Simulation summary

Task: estimate the r2SCAN meta-GGA result for cubic InS (indium monosulfide) in Fm$\bar{3}$m.
Answer: calculated band gap 0.00 eV
Measurements on InS (β, orthorhombic, Pnnm) find a band gap of 2.07 eV (indirect).

Task: estimate the r2SCAN+U result for monoclinic LiCoWCl$_{6}$ in P2.
Answer: net moment 0.00 μB per atom

Q: What does r2SCAN meta-GGA give for ScHf3Ni2 in Fmm2?
A: The energy of formation is -0.27 eV per atom.

Task: estimate the r2SCAN+rVV10 result for tetragonal RbCaAs in P4/nmm.
Answer: highest vibration at Γ, without the longitudinal shift 229 cm⁻¹